Compound; Space group; Method; Hull distance [meV/atom]; Atomization energy per atom [eV atom⁻¹]; Mass per unit volume [g/cm3]; Formation energy with SOC [eV atom⁻¹]
KIrS2; R-3m; r²SCAN; 0.0; 4.35; 6.14; -0.878